Simulation summary

We ran PBEsol, on the structure from r2SCAN, of the electrons alone, at long wavelengths on monoclinic Na₂Li₃(N₃)₅ (C2/m) and found that its PBEsol refractive index is 1.637 and its optical birefringence from the PBEsol functional is 0.497.
When orthorhombic ScOI (Pmmn) is calculated with PBEsol, on the structure from r2SCAN+D4, of the electrons alone, the PBEsol refractive index is 2.218 and the optical birefringence from the PBEsol functional is 0.402.